{"formula": "CaCrO₂", "sg": "P4/mmm", "xc": "r²SCAN+U", "cell volume [Å³]": 48.48, "number of atoms in the cell": 4}
{"formula": "LiLa2FeO6", "sg": "R-3", "xc": "r²SCAN+U", "cell volume (hexagonal axes) [Å³]": 338.4, "number of atoms in the cell": 30}